Calculated properties

When Al2YBiO6 [Cm] is calculated with HSE06 hybrid DFT, the unit cell volume is 231.7 Å³ and the number of atoms in the cell is 20.
We ran SCAN on Sc3InN4 [Cmmm] and found that its unit cell volume is 187.3 Å³, its number of formula units Z is 2 and its volume per atom is 11.71 Å³.
We ran SevenNet-l3i5 (machine-learned potential) on AgCaAlTe3 [P1] (remark: doubtful) and found that its conventional cell volume is 191.5 Å³, its number of atoms in the cell is 6 and its volume per atom is 31.91 Å³.
When Sr2Mg2PdPtSi4 [C222] is calculated with DFT (PBEsol), the volume of the conventional unit cell is 382.0 Å³ and the number of formula units Z is 2.